Within GGA-PBEsol, Ge1 Si3 Ta1 W1 in Amm2 is found to have a cell volume (Z = 2) of 171.4 Å³.
the magnesium gold gallium germanide Mg3AuGa3Ge2 in P-62m was studied in mBEEF, where its cell volume equals 162.9 Å³, its number of formula units Z equals 1 and its volume per atom equals 18.10 Å³.
Within GGA-PBEsol, WCr4 intermetallic in I4/m is found to have a cell volume of 121.6 Å³ and a number of formula units Z of 2.
Within GGA-PBE, As2 C1 Ca3 Ti1 in P-6m2 is found to have a cell volume (7 atoms) of 162.8 Å³ and a volume per atom of 23.26 Å³.
Within HSE06 hybrid DFT, Ba1 O1 Sb2 Sr3 in I4mm is found to have a cell volume of 447.9 Å³, a number of atoms in the cell of 14 and a volume per atom of 32.00 Å³.
Within GGA-PBEsol, C4 Mg1 O1 Si4 in P3m1 is found to have a cell volume (Z = 2) of 204.4 Å³.
Within r2SCAN meta-GGA, NiPtBe2 intermetallic in P4/mmm is found to have a cell volume of 40.20 Å³ and a number of atoms in the cell of 4.
Within GGA-PBEsol, Ag2 In1 Sb1 Te4 in C2 (remark: doubtful: it relaxed to a cell whose proportions differ from the given one's by over 8%) is found to have a cell volume of 552.6 Å³, a number of atoms in the cell of 16 and a volume per atom of 34.54 Å³.